Calculated properties

compound, space group, method, magnetic polarization (J = μ_0M) from r2SCAN [T]
Co4Pt5Sb, #83, r²SCAN, 0.76